Calculated properties

| formula | theory | cell volume V [Å³] | number of atoms in the cell |
|---|---|---|---|
| gamma-TiCu | PET-MAD-S 1.6 (machine-learned potential) | 56.55 | 4 |